Ti2VIr3 (Pmmm) was studied in r²SCAN, where its Fermi-level density of states equals 0.82 per eV per atom.
Sb2SiS5 (P2/c) was studied in r²SCAN+rVV10, where its computed bandgap equals 2.2 eV.